Simulation summary

According to r2SCAN+U, Mn₂PuO₆ in #58 has a unit cell volume (Z = 2) of 221.0 Å³.
At the r²SCAN level, NiPt₂Te₆ in #148 shows a unit cell volume (hexagonal axes, Z = 3) of 676.7 Å³ and a volume per atom of 25.06 Å³.
According to r2SCANh, Ag₇CuGa₈Se₈S₈ in #1 has a unit cell volume of 725.1 Å³, a number of atoms in the cell of 32 and a volume per atom of 22.66 Å³.
According to mBEEF, CdHg₃Se₄ in #215 has a unit cell volume of 236.3 Å³ and a number of formula units Z of 1.
According to GGA-PBEsol, Sn3BiTe4 in R-3m has a unit cell volume (hexagonal axes) of 751.6 Å³ and a number of formula units Z of 3.
At the PBE+D3(BJ) level, ordered AlSe₀.₇₅S₀.₂₅ in #156 shows a unit cell volume of 189.5 Å³ and a number of atoms in the cell of 8.
According to PET-OMAD-S (machine-learned potential), Pb₂Sn₂Se₃S in #139 has a unit cell volume of 427.8 Å³ and a number of formula units Z of 2.
At the rVV10 level, TaMoS₄ in #1 shows a unit cell volume of 114.9 Å³, a number of atoms in the cell of 6 and a volume per atom of 19.14 Å³.
At the r2SCAN+U level, CdMn₃Sb₄O₁₄ in #152 shows a unit cell volume of 797.9 Å³ and a number of formula units Z of 3.
At the GGA-PBEsol level, Pb₂CdSeTe₂ in #139 shows a unit cell volume (Z = 2) of 363.5 Å³ and a volume per atom of 30.29 Å³.
At the r²SCAN level, MgAgAu₂ in #59 shows a unit cell volume of 138.6 Å³ and a number of atoms in the cell of 8.
At the revPBE level, ordered Si₀.₅Ge₀.₅ in #166 shows a unit cell volume (hexagonal axes, 12 atoms) of 269.6 Å³.
According to rigid-ion Morse (force field), ordered Ge₀.₅Si₀.₅O₂ in #14 has a unit cell volume of 106.5 Å³, a number of atoms in the cell of 12 and a volume per atom of 8.876 Å³.
At the rev-vdW-DF2 level, PdThS₂ in #156 shows a unit cell volume of 91.20 Å³, a number of atoms in the cell of 4 and a volume per atom of 22.80 Å³.
According to r2SCAN+rVV10, BaGeTe3 in C2/m has a unit cell volume of 722.0 Å³ and a number of atoms in the cell of 20.
According to optB88-vdW+U, Cu₂CdSiSSe₃ in #8 has a unit cell volume (16 atoms) of 355.6 Å³.
According to rVV10, BiTeS₂ in #5 has a unit cell volume (Z = 4) of 489.0 Å³.
According to GGA-PBE, HgZnBiBr in #156 has a unit cell volume (Z = 1) of 141.8 Å³.
At the r²SCAN level, BaCaMgH6 in R3 shows a unit cell volume (hexagonal axes) of 426.1 Å³, a number of formula units Z of 3 and a volume per atom of 15.78 Å³.
According to r²SCAN, Pt₂Sn₂SeS in #4 has a unit cell volume (12 atoms) of 243.1 Å³.
At the LDA level, Mg4CdZnO6 in P2/m shows a unit cell volume (Z = 1) of 116.6 Å³.
At the GGA-PBEsol level, RbClF in #139 shows a unit cell volume of 291.4 Å³ and a number of atoms in the cell of 12.
At the MACE-MPA-0 (machine-learned potential) level, HfZrTiO₆ in #44 shows a unit cell volume of 190.8 Å³, a number of formula units Z of 2 and a volume per atom of 10.60 Å³.
At the AM05 level, BaLu2O3 in P-3m1 shows a unit cell volume of 90.08 Å³ and a number of formula units Z of 1.
At the r²SCAN level, TiV4Si3 in I4/mcm shows a unit cell volume of 422.7 Å³ and a number of formula units Z of 4.
At the GGA-PBEsol level, YCo₂Si₂ in #139 shows a unit cell volume (10 atoms) of 142.1 Å³ and a volume per atom of 14.21 Å³.
According to GGA-PBEsol, Ca₂PtPd in #225 has a unit cell volume of 326.4 Å³ and a number of atoms in the cell of 16.
According to r²SCAN, CaRh₃InGe in #187 has a unit cell volume (6 atoms) of 111.2 Å³.
According to GGA-PBEsol, HfV₂MoN₂ in #44 has a unit cell volume (Z = 2) of 140.9 Å³.
At the GGA-PBEsol level, Zr₃Sn₃N₈ in #166 shows a unit cell volume (hexagonal axes, Z = 3) of 558.0 Å³.
According to r²SCAN, La₂Co₄InGa₃ in #115 has a unit cell volume of 177.1 Å³ and a number of formula units Z of 1.
At the LDA level, Ti6GaBSb in P-6 shows a unit cell volume of 136.3 Å³ and a number of formula units Z of 1.